Calculated properties

monoclinic Sr₃BiV₃O₁₂ [C2/m] was studied in DFT (r2SCAN), where its effective mass of electrons equals 3.20 m₀.

monoclinic CsCaCuCl₄ [P2₁/m] was studied in r2SCAN+rVV10, where its effective mass of electrons equals 0.45 m₀.

trigonal Mg₂Al₂Po₅ [P-3m1] was studied in r2SCAN+rVV10, where its effective mass of electrons equals 0.07 m₀.

cubic HfRuTe [F-43m] was studied in DFT (r2SCAN), where its effective mass of electrons equals 0.21 m₀.

orthorhombic CsCdNpS₃ [Cmcm] was studied in r2SCAN+rVV10, where its effective mass of electrons equals 1.20 m₀.

A sheet of In2TeSe [P-3m1] (1 layer) was studied in rev-vdW-DF2, where its effective mass of electrons equals 0.17 m₀.

orthorhombic Sr₃Cu₂O₅ [Immm] was studied in DFT (r2SCAN), where its effective mass of electrons equals 4.90 m₀.

Within DFT (r2SCAN), tetragonal Y₂VO₄(PO₄) [I-4m2] is found to have an effective mass of electrons of 2.10 m₀.

Within DFT (r2SCAN), tetragonal K₃IF₈ [I4/mmm] is found to have an effective mass of electrons of 4.10 m₀.

Within r2SCAN+U+rVV10, tetragonal K₂MnBr₅ [I4mm] is found to have an effective mass of electrons of 1.60 m₀.

Within r2SCAN+rVV10, orthorhombic Na₄Ra₃P₄ [Immm] is found to have an effective mass of electrons of 0.50 m₀.

C16H14F2O3S [P1] was studied in r2SCAN+rVV10, where its effective mass of electrons equals 2.60 m₀.

monoclinic C₁₀H₂₂Cl₄N₂Pt [P2₁/c] was studied in r2SCAN+rVV10, where its effective mass of electrons equals 3.80 m₀.

Within DFT (r2SCAN), orthorhombic BaSn₃Te₄ [Cmmm] (remark: doubtful) is found to have an effective mass of electrons of 0.13 m₀.

Within DFT (r2SCAN), PbPuF6 [R-3m] is found to have an effective mass of electrons of 18.00 m₀.

Within DFT (r2SCAN), monoclinic TlMgF₅ [C2/c] is found to have an effective mass of electrons of 0.64 m₀.

Within r2SCAN+D3(BJ), rhombohedral HgSc₄As₄S [R3m] is found to have an effective mass of electrons of 0.42 m₀.

Within DFT (r2SCAN), Al6(BO3)5F3 [P63/m] is found to have an effective mass of electrons of 0.63 m₀.

Within r2SCAN+rVV10, C15H10CsNO5 [P21] is found to have an effective mass of electrons of 5.90 m₀.

Within r2SCAN+U+rVV10, monoclinic CdMn₅Cl₁₂ [C2/m] is found to have an effective mass of electrons of 2.00 m₀.

Within r2SCAN+rVV10, orthorhombic RbBeCl₃ [Cmc2₁] is found to have an effective mass of electrons of 0.45 m₀.

Within DFT-PBEsol, titanite-type CaGe2O5 [C2/c] (+1.8% shear strain between [100] and [010]) is found to have an effective mass of electrons of 0.34 m₀.